| compound | space group | case | functional | result |
|---|---|---|---|---|
| InScO3 | #167 | - | GGA-PBEsol | harmonic mean of the directional hole effective masses 0.768 m₀; Hill shear modulus 56.50 GPa; E_Hill 151.2 GPa; C11 273.9 GPa; C12 185.9 GPa |
| B2 AuZn | Pm-3m | +1% uniaxial strain along [111], other dimensions held | MACE-MPA-0 (machine-learned potential) | strain energy 0.840 meV/atom; uniaxial stress σ (positive in tension) 1.627 GPa |
| ordered NiGe0.25Si0.75 | #146 | +1.2% shear, axes [11-20] and [0001] | MACE-MPA-0 (machine-learned potential) | strain energy 0.251 meV/atom; shearing stress 0.578 GPa |
| TaPO5 | #15 | - | WC | electron effective mass m* 0.81 m₀ |